r²SCAN+rVV10 run on Bi2PtSr6 (space group P-62m, #189) finished: quadrupole asymmetry parameter for bismuth = 0.00
DFT-r2SCAN run on AuAgHf (space group P4/mmm, #123) finished: quadrupole asymmetry parameter for silver = 0.00
DFT-r2SCAN run on ScMgZr (space group P4/nmm) finished: quadrupole asymmetry parameter for zirconium = 0.00, absolute value of eQV_zz/h at the zirconium nucleus = 14.6 MHz, highest NQR transition frequency for Zr = 4.38 MHz
DFT-r2SCAN run on In3Ir2Hf3 (space group P-62m, #189) finished: quadrupole asymmetry parameter for hafnium = 0.26, Vzz(In) = -8.67 ×10²¹ V/m², quadrupole asymmetry parameter for indium = 0.24